Simulation summary

Crystal  Space group  Case  Theory  Remark  Result
Rb2KVS4  Pmmn  -  r²SCAN+rVV10  -  nearest-neighbour V–S distance 2.14 Å; nearest-neighbour K–S distance 3.16 Å; nearest-neighbour Rb–S distance 3.29 Å
orthorhombic perovskite O₃ScY  -  -  r²SCAN+rVV10  -  max. AOFM for longitudinal acoustic waves 0.24 10⁻¹⁵ s³/kg; highest value of the Brillouin figure n⁷p²/(ρv) 31.0 10⁻⁹ m² s/kg; dn_avg/dP 0.48 10⁻³ per GPa; maximum stress-optic coefficient 3.79 per TPa
MgTaOsAl  F-43m  -  r²SCAN shifted to the HSE06 gap  -  long-wavelength refractive index 4.47; electronic contribution to the dielectric constant 20.0; real refractive index (589 nm) 6.49; threshold energy for direct absorption of 1 per micrometer 1.83 eV; calculated onset energy in excess of the band gap Eg 0.77 eV; threshold energy for direct absorption of 10 per micrometer 1.88 eV
NiRh₆V₅  Immm  -  r²SCAN  -  bulk modulus B 240 GPa
AgAlNi₆  P4/mmm  -  r²SCAN  -  calculated E_gap 0.0 eV
BaO₈P₂V  P1̄  -  r²SCAN+U  -  single-crystal elastic constant C11 124 GPa; single-crystal elastic constant C12 3.8 GPa; single-crystal elastic constant C13 33.1 GPa; single-crystal elastic constant C22 98.7 GPa; single-crystal elastic constant C23 25.3 GPa; single-crystal elastic constant C33 77.0 GPa
Fe₃Ge₄IrLa₂  P4̄m2  -  r²SCAN  -  n(Ir 5d) per atom summed over filled states 8.1; barycentre of the filled part of the Ir 5d band referenced to the Fermi energy -3.10 eV; n(Ge 4s) per atom summed over filled states 1.4; barycentre of the filled part of the Ge 4s band referenced to the Fermi energy -9.19 eV; n(Ge 4p) per atom summed over filled states 3.1; barycentre of the filled part of the Ge 4p band referenced to the Fermi energy -3.26 eV
GeMg₃P₆Si₂  C2  -  HSE  -  electron effective mass 0.23 m_e
HgMo₃  Pm3̄n  -  PET-OMat-S (machine-learned potential)  -  elastic stiffness coefficient c11 291.5 GPa; elastic stiffness coefficient c12 166.6 GPa; elastic stiffness coefficient c44 -5.61 GPa
InS  P6₃/mmc  holes in the valence band  r²SCAN + spin-orbit coupling  -  Seebeck coefficient at 300 K and a carrier concentration of 1e+18 cm⁻³ 468 μV K⁻¹; Seebeck coefficient at 300 K and a carrier concentration of 1e+19 cm⁻³ 273 μV K⁻¹; Seebeck coefficient at 300 K and a carrier concentration of 1e+20 cm⁻³ 105 μV K⁻¹
F₇HoPt  P2₁/c  -  r²SCAN  -  density-of-states mass of conduction electrons 8.6 m_e; 300 K effective density of conduction-band states NC 6.3e+20 cm^-3; splitting between the lowest and second-lowest conduction bands 0.00 eV; valence-band hole effective mass 7.6 m_e; effective hole mass for density of states calculations 13 m_e; effective density of states for holes at T = 300 K 1.2e+21 cm^-3
AuGeLaSr  F4̄3m  -  r²SCAN  -  n(Ge 4s) per atom summed over filled states 1.6; barycentre of the filled part of the Ge 4s band referenced to the Fermi energy -7.99 eV; n(Ge 4p) per atom summed over filled states 3.4; barycentre of the filled part of the Ge 4p band referenced to the Fermi energy -1.48 eV
V2Ga3  C2/m  on the lattice of V2Al3  HSE  -  softest optical mode frequency at q = 0 (negative if unstable) 121.3 cm^-1
Mg₂N₃Ta  Cmc2₁  -  r²SCAN  signs depend on the cell's orientation  piezoelectric strain tensor component d15 -2.4 pC/N; piezoelectric strain tensor component d24 -2.8 pC/N; piezoelectric strain tensor component d31 -7.4 pC/N; piezoelectric strain tensor component d32 -11.1 pC/N; piezoelectric strain tensor component d33 24.5 pC/N
Co₂O₁₂Y₅  P1  -  r²SCAN+U  -  theoretical density 5.30 g/cc
Mn₂W  Fd3̄m  -  r²SCAN+rVV10  -  calculated E_gap 0.0 eV